At the DFT-r2SCAN level, EuMg2Pd (Cmcm) shows a density of 5.37 g/cm³, an energy above competing phases of -18 meV/atom, a cohesive energy of 2.91 eV/atom and a states at Fermi level of 0.63 per eV per atom.